First-principles data

## Ga3 Pt2 Sr4 (C2/m)
r2SCAN results
bulk modulus: 41 GPa

## O24 Ti5 V14 (P-3m1)
r²SCAN+U results
bulk modulus: 170 GPa

## Nb3 Sb1 (Pm-3n)
r2SCAN results
bulk modulus: 182 GPa

## Al2 Ba1 Pd1 (Cmcm)
r2SCAN results
bulk modulus: 55 GPa

## Cu1 F8 In2 (C2/m)
r2SCAN results
bulk modulus: 75 GPa

## Sr2CuAs2 (C2/m)
r²SCAN+rVV10 results
bulk modulus: 56 GPa

## K2Zn(SO4)2·6H2O Tutton salt
r2SCAN results
bulk modulus: 28 GPa

## Ag1 Ga1 Sc1 Sn1 (Pmmm)
r2SCAN results
bulk modulus: 84 GPa

## Ag2 Ge1 O6 Te1 (P-31c)
r2SCAN results
bulk modulus: 119 GPa

## Mn2V3O8 (C2/m)
r²SCAN+U results
bulk modulus: 149 GPa

## MoPt8 (I4/mmm)
r2SCAN results
bulk modulus: 277 GPa

## Sc2AuSi3 (P-6m2)
PET-MAD-S 1.6 (machine-learned potential) results
remark: doubtful: it relaxed to a cell whose proportions differ from the given one's by over 8%
bulk modulus: 87 GPa

## K1 Rh1 S1 Se1 (R3m)
PET-MAD-S 1.6 (machine-learned potential) results
bulk modulus: 62 GPa

## F8 K1 Pu2 (C2/m)
r2SCAN results
bulk modulus: 57 GPa

## Ca1 Co1 H3 (Pm-3m)
r2SCAN results
bulk modulus: 92 GPa

## Ba4 Cu3 Pd1 (Pmm2)
r2SCAN results
bulk modulus: 18 GPa

## Cr4HfTe5 (P-6m2)
r2SCAN results
bulk modulus: 68 GPa

## Ca1 Hf1 Mn2 O6 (R3)
r²SCAN+U results
bulk modulus: 147 GPa

## Cu8 O11 (Fdd2)
r2SCAN results
bulk modulus: 114 GPa

## Ba1 In1 Sn1 (P63/mmc)
r2SCAN results
bulk modulus: 34 GPa

## In1 Se2 Tl1 Y4 (P-6m2)
r2SCAN results
bulk modulus: 67 GPa

## Hg1 K1 (P-1)
r2SCAN results
bulk modulus: 11 GPa

## As1 Rh1 Ti1 (Pnma)
r2SCAN results
bulk modulus: 194 GPa

## Fe3 Si4 (I4/mmm)
PET-OMat-S (machine-learned potential) results
bulk modulus: 182 GPa